DFT-HSE06 run on InNi2Gd2 (space group P4/mbm) (remark: another spin order may be lower) finished: M_tot per f.u. = 14.34 μ_B
DFT-r2SCAN run on CdCs2SiO4 (space group I-4) finished: M_tot per f.u. = 0.00 μ_B
HISS run on CuPt4Co3 (space group P4/mmm) (remark: doubtful: the cells may be in different spin or electronic states, so their differences needn't come from the stated change) finished: M_tot per f.u. = 8.03 μ_B
DFT-r2SCAN run on Cd3Th (space group P6_3/mmc) finished: M_tot per f.u. = 0.00 μ_B
DFT-r2SCAN run on Eu3CaCl4F4 (space group P4mm) (remark: the magnetic order is undecided) finished: M_tot per f.u. = 21.0 μ_B
DFT-r2SCAN run on SnSr2GeTe4 (space group R-3m) finished: M_tot per f.u. = 0.00 μ_B
DFT-PBEsol run on Pd4FeMn3 (space group P4/mmm) (remark: not the ground state) finished: M_tot per f.u. = 16.34 μ_B
r²SCAN+U run on Ti2O3F (space group Pnnm) finished: M_tot per f.u. = 0.00 μ_B
DFT-r2SCAN run on Ba2HfTiO6 (space group Fm-3m) finished: M_tot per f.u. = 0.00 μ_B
DFT-r2SCAN run on CoMn3Nb2 (space group P6_3/mmc) finished: M_tot per f.u. = 0.00 μ_B
MS-PBEl run on Ga2Co5Fe (space group I4/mmm) finished: M_tot per f.u. = 10.33 μ_B
r²SCAN+U run on VKF4 (space group Pnma) finished: M_tot per f.u. = 0.00 μ_B
r²SCAN+U+rVV10 run on Mn2CuSr4O9 (space group P1) (remark: the magnetic order is undecided) finished: M_tot per f.u. = 1.00 μ_B
DFT-r2SCAN run on V4CrRu (space group Cmmm) finished: M_tot per f.u. = 0.00 μ_B
DFT-HSE06 run on tetragonal Rh2CuO4 finished: M_tot per f.u. = 0.00 μ_B
r²SCAN+rVV10 run on Cu3FeCsAs2 (space group Pnma) (remark: the magnetic order is undecided) finished: M_tot per f.u. = 0.00 μ_B
DFT-r2SCAN run on ZnNi12Sb3 (space group P4/mmm) (remark: the magnetic order is undecided) finished: M_tot per f.u. = 0.93 μ_B
DFT-r2SCAN run on VTiH3 (space group R3m) finished: M_tot per f.u. = 0.00 μ_B
mBEEF run on A-Gd2O3 (remark: other calculations of this phase find no net moment) finished: M_tot per f.u. = 14.0 μ_B
HSE06+D3 run on K2BaBi2 (space group R-3m) finished: M_tot per f.u. = 0.00 μ_B
HSEsol run on ZnCdP4 (space group C2) finished: M_tot per f.u. = 0.00 μ_B
DFT-r2SCAN run on YGd3O6 (space group R-3) finished: M_tot per f.u. = 0.00 μ_B
DFT-r2SCAN run on PaBr4 (space group I4_1/amd) finished: M_tot per f.u. = 0.00 μ_B
HSE06+D3 run on C14H24 (space group C2/m) finished: M_tot per f.u. = 0.00 μ_B